Calculated properties

Within r²SCAN, a neutral W vacancy in ordered W$_{0.75}$Mo$_{0.25}$ (Fm-3m) (site 8c at 0.25 0.25 0.25, W-rich) is found to have a formation energy E$_f$ of 3.4 eV. A neutral Cu antisite on the Ga site (site 3 of 3) in Ca$_2$Ni$_3$CuGa$_4$ (P-4m2) (30-atom cell, from the pure elements) was studied in HSE06 (remark: doubtful: it includes the strain energy of another functional's geometry), where its formation energy E$_f$ equals 1.0 eV. A neutral Si antisite on the Pd site (next to 4 Ge, 4 Ni, 4 Pd and 1 Si) in ordered PdNiGe$_{0.5}$Si$_{0.5}$ (P4mm) (24-atom cell, from the pure elements) was studied in HSE06 (remark: doubtful: it includes the strain energy of another functional's geometry), where its formation energy E$_f$ equals 3.2 eV. A neutral Te vacancy (site 1 of 6) in CdHgZnTe3 (P3m1) (36-atom cell, from the pure elements) was studied in vdW-DF-cx (remark: doubtful: it includes the strain energy of another functional's geometry), where its formation energy E$_f$ equals 2.1 eV. A neutral C vacancy (next to 4 Al) in Al$_4$Ta$_2$C$_5$ (C2/m) (33-atom cell, from the pure elements) was studied in MACE-MPA-0 (machine-learned potential), where its formation energy E$_f$ equals 0.9 eV. A neutral Se vacancy in Cd$_6$SSe$_2$Te$_3$ (C222) (24-atom cell, from the pure elements) was studied in r2SCAN+SOC (remark: doubtful: it includes the strain energy of another functional's geometry), where its formation energy E$_f$ equals 2.9 eV. A neutral Ag vacancy in AgNO3 (R3c) (Ag-rich) was studied in r²SCAN, where its formation energy E$_f$ equals 1.0 eV. Within HSE06, a neutral Sc vacancy in Sc$_2$TiPt$_9$ (P4/mmm) (24-atom cell, from the pure elements) (remark: doubtful: it includes the strain energy of another functional's geometry) is found to have a formation energy E$_f$ of 6.1 eV. Within PBEsol, a neutral Mn vacancy in orthorhombic MnNiGe (24-atom cell, from the pure elements) is found to have a formation energy E$_f$ of 1.1 eV. Within r²SCAN, a neutral O vacancy in BaCu(CO$_3$)F$_2$ (Pbcm) (site 4d at 0.12 0.8 0.25, O-rich) is found to have a formation energy E$_f$ of 3.8 eV. A neutral Br vacancy (site 2 of 3) in ordered K$_{0.4}$Li$_{0.6}$Br (C2/m) (30-atom cell, from the pure elements) was studied in r²SCAN (remark: doubtful: it includes the strain energy of another functional's geometry), where its formation energy E$_f$ equals 4.6 eV. Within LDA, a neutral interstitial H atom in V$_6$CrGe (Pm-3) (32-atom cell, from the pure elements) (remark: doubtful: it includes the strain energy of another functional's geometry) is found to have a formation energy E$_f$ of -0.7 eV. A neutral Cu vacancy in MnCu3 (Pm-3m) (Cu-rich) was studied in r²SCAN, where its formation energy E$_f$ equals 1.1 eV. A neutral Ga antisite on the Sc site in Sc$_2$CoNiGa$_{10}$ (P4/mmm) (28-atom cell, from the pure elements) was studied in LDA (remark: doubtful: it includes the strain energy of another functional's geometry), where its formation energy E$_f$ equals 3.2 eV. A neutral Ba interstitial in Ba$_2$Pt$_6$BSb (R-3m) (30-atom cell, from the pure elements) was studied in MACE-MPA-0 (machine-learned potential), where its formation energy E$_f$ equals 1.6 eV. A neutral Fe vacancy (site 2 of 2) in FeNi2 (P-62m) (27-atom cell, Fe-rich) was studied in BEEF-vdW (remark: doubtful: it includes the strain energy of another functional's geometry), where its formation energy E$_f$ equals 0.7 eV. A neutral Pu antisite on the Pt site in PuPt$_2$ (Fd-3m) (24-atom cell, Pt-rich) was studied in GAM (remark: doubtful: it includes the strain energy of another functional's geometry), where its formation energy E$_f$ equals 3.8 eV. A neutral Pt vacancy in La$_2$YPt$_2$ (P4/mbm) (30-atom cell, from the pure elements) was studied in r2SCAN+SOC (remark: doubtful: it includes the strain energy of another functional's geometry), where its formation energy E$_f$ equals 2.7 eV. A neutral N vacancy (next to 4 Al) in InAl$_5$N$_3$As$_3$ (Cm) (36-atom cell, from the pure elements) was studied in HSE06 (remark: doubtful: it includes the strain energy of another functional's geometry), where its formation energy E$_f$ equals 2.5 eV. A neutral Rh vacancy in ordered Ba$_{0.5}$Ca$_{0.5}$RhGe (P4mm) (24-atom cell, from the pure elements) was studied in PBEsol, where its formation energy E$_f$ equals 2.1 eV. A neutral La antisite on the Ru site in SrCa$_2$LaRu (P4/mmm) (30-atom cell, from the pure elements) was studied in r²SCAN, where its formation energy E$_f$ equals 1.7 eV. Within PBEsol, a neutral Fe antisite on the Zn site in Fe$_4$ZnGaC$_2$ (P-6m2) (32-atom cell, from the pure elements) is found to have a formation energy E$_f$ of 0.7 eV. Within r²SCAN, a neutral O vacancy in Ru$_2$Ta$_3$O$_{10}$ (P4$_2$/mnm) (O-rich) is found to have a formation energy E$_f$ of 4.5 eV. Within r²SCAN, a neutral O vacancy in Zn$_2$Sc$_2$O$_5$ (R3m) (site 3a at 0 0 0.48, O-rich) is found to have a formation energy E$_f$ of 4.7 eV. Within LDA, a neutral Au interstitial in RbAuS$_2$O$_8$ (P-1) (36-atom cell, from the pure elements) (remark: doubtful: it includes the strain energy of another functional's geometry) is found to have a formation energy E$_f$ of 1.6 eV. A neutral Pd antisite on the Ge site in PtPd$_4$InGe (P4/mmm) (28-atom cell, from the pure elements) was studied in r²SCAN, where its formation energy E$_f$ equals 3.5 eV. Within PET-MAD-S 1.6 (machine-learned potential), a neutral Ga vacancy (site 2 of 5) in Ca$_2$Ga$_7$Ge (P-4m2) (30-atom cell, from the pure elements) is found to have a formation energy E$_f$ of 0.5 eV. A neutral Te vacancy in K$_{16}$Hg$_5$Te$_8$ (P4/mmm) (Te-rich) was studied in r2SCAN+rVV10, where its formation energy E$_f$ equals 2.7 eV. Within r2SCAN+SOC, a neutral Ga vacancy (next to 8 Ga, 2 Hf and 2 Sc) in ScHfGa$_6$ (P4/mmm) (32-atom cell, from the pure elements) (remark: doubtful: it includes the strain energy of another functional's geometry) is found to have a formation energy E$_f$ of 0.4 eV. Within HSE06, a neutral Ag interstitial in LiCa2AgCl6 (R3) (30-atom cell, from the pure elements) (remark: doubtful: it includes the strain energy of another functional's geometry) is found to have a formation energy E$_f$ of 3.1 eV. A neutral S vacancy in K3Sr16Sm5As2S22 (Cm) (S-rich) was studied in r2SCAN+rVV10, where its formation energy E$_f$ equals 5.3 eV. Within PBEsol, a neutral Rh vacancy in RhSn$_4$ (C2/m) (30-atom cell, Rh-rich) is found to have a formation energy E$_f$ of 1.9 eV.